RhPdBi4 [P4/mmm, #123] by r²SCAN+SOC -> cell volume 155.2 Å³, number of formula units Z 1, volume per atom 25.86 Å³